{"formula": "ZnAu5Mg4", "sg": "#123", "xc": "r2SCAN", "bulk resistivity times mean free path along the axis where the product is largest [×10⁻¹⁶ Ω m²]": 11.1}
{"formula": "ScHfSb2", "sg": "R-3m", "xc": "r2SCAN", "bulk resistivity times mean free path along the axis where the product is largest [×10⁻¹⁶ Ω m²]": 19.4}
{"formula": "NpGa4", "sg": "Imma", "xc": "r2SCAN", "bulk resistivity times mean free path along the axis where the product is largest [×10⁻¹⁶ Ω m²]": 34.7}
{"formula": "SnAg2CeBr8", "sg": "#10", "xc": "r2SCAN+rVV10", "bulk resistivity times mean free path along the axis where the product is largest [×10⁻¹⁶ Ω m²]": 384, "current spin polarisation P [%]": -14}
{"formula": "Zn4VTi3", "sg": "#47", "xc": "r2SCAN", "bulk resistivity times mean free path along the axis where the product is largest [×10⁻¹⁶ Ω m²]": 32.8}
{"formula": "Mn3WV2", "sg": "#123", "xc": "r2SCAN", "bulk resistivity times mean free path along the axis where the product is largest [×10⁻¹⁶ Ω m²]": 11.8, "current spin polarisation P [%]": 16}
{"formula": "Ir5Zr", "sg": "#65", "xc": "r2SCAN", "bulk resistivity times mean free path along the axis where the product is largest [×10⁻¹⁶ Ω m²]": 14.7}
{"formula": "Cu6ZrHf2", "sg": "#191", "xc": "r2SCAN", "bulk resistivity times mean free path along the axis where the product is largest [×10⁻¹⁶ Ω m²]": 15.9}
{"formula": "GaAuNb4C2", "sg": "#187", "xc": "r2SCAN", "bulk resistivity times mean free path along the axis where the product is largest [×10⁻¹⁶ Ω m²]": 81.5}
{"formula": "InIr4Y2Si3", "sg": "#115", "xc": "r2SCAN", "bulk resistivity times mean free path along the axis where the product is largest [×10⁻¹⁶ Ω m²]": 19.0}
{"formula": "Ga3Nd5", "sg": "#140", "xc": "r2SCAN", "bulk resistivity times mean free path along the axis where the product is largest [×10⁻¹⁶ Ω m²]": 56.0, "current spin polarisation P [%]": -7}
{"formula": "MgHf2In", "sg": "P4/mmm", "xc": "r2SCAN", "bulk resistivity times mean free path along the axis where the product is largest [×10⁻¹⁶ Ω m²]": 16.2}
{"formula": "RhTiP", "sg": "#189", "xc": "r2SCAN", "bulk resistivity times mean free path along the axis where the product is largest [×10⁻¹⁶ Ω m²]": 37.0}
{"formula": "Ba2Mg4InGe3", "sg": "P-4m2", "xc": "r2SCAN", "bulk resistivity times mean free path along the axis where the product is largest [×10⁻¹⁶ Ω m²]": 195}
{"formula": "tetragonal molybdenum monoboride", "xc": "r2SCAN", "bulk resistivity times mean free path along the axis where the product is largest [×10⁻¹⁶ Ω m²]": 14.4}
{"formula": "NiCo14Fe", "sg": "#38", "xc": "r2SCAN", "bulk resistivity times mean free path along the axis where the product is largest [×10⁻¹⁶ Ω m²]": 10.6, "current spin polarisation P [%]": 82}